Simulation summary

| compound | symmetry | system | theory | Drude plasma frequency [eV] |
|---|---|---|---|---|
| C15 HfZn2 | Fd-3m | - | r2SCAN, from the optical spectrum | 4.32 |
| CaNiAs | P-6m2 | - | r2SCAN, from the optical spectrum | 4.68 |
| La4GeBr5 | C2/m | wavelength: 633, thickness: 10 | r2SCAN+rVV10, from the optical spectrum | 2.13 |
| LiTlIn | P4mm | - | r2SCAN, from the optical spectrum | 6.99 |
| BaPd2Ge2 | I4/mmm | - | r2SCAN, from the optical spectrum | 4.89 |
| SrBi3Te4 | Pm-3m | - | r2SCAN, from the optical spectrum | 7.84 |
| ScIr3C | Pm-3m | - | r2SCAN, from the optical spectrum | 2.14 |
| NiHg2In2 | Pn-3m | - | r2SCAN, from the optical spectrum | 6.29 |